According to r²SCAN, LiPr2RhO6 in P21/c has a site moments without 4f moments (Rh) of 0.91 μB.